According to r2SCAN+D4, Dy4GaSbS9 (No. 41) has a cell volume V (Z = 8) of 2596 Å³ and a volume per atom of 21.63 Å³.